DFT results

Q: What does DFT (PBEsol) give for BeCdHgS₃ [Cm]?
A: The cell volume (Z = 2) is 249.7 Å³.

Q: What does AM05 give for Nb₂CrCN₂ [Pm]?
A: The cell volume (6 atoms) is 59.64 Å³.

Task: estimate the r2SCAN meta-GGA result for NaSrSb [F-43m].
Answer: cell volume 445.9 Å³ and number of formula units Z 4

Task: estimate the r2SCAN meta-GGA result for CaMnSn [P-62m].
Answer: cell volume 220.8 Å³, number of atoms in the cell 9 and volume per atom 24.53 Å³